Calculated properties

r2SCAN with HSE06 band edges gives the point defect Li(Mg) in La₂MgNiO₆ (space group R-3) (under the most favorable growth conditions for the defect) a defect formation enthalpy with the Fermi energy at midgap of 0.48 eV.
r2SCAN+rVV10 with HSE06 band edges gives interstitial H in trigonal Se (space group P3121) (in the growth that favours it most) a defect formation enthalpy with the Fermi energy at midgap of 1.65 eV.
r2SCAN with HSE06 band edges predicts that Rb vacancy in RbLiMoO4 (space group Cc) (in the growth that favours it most) (remark: further charges may be stable) has a defect formation enthalpy with the Fermi energy at midgap of 0.74 eV.
r2SCAN+rVV10 with HSE06 band edges predicts that the point defect Asᵢ in InGa₂As₃ (space group Cc) (under the most favorable growth conditions for the defect) has a defect formation enthalpy with the Fermi energy at midgap of 3.08 eV.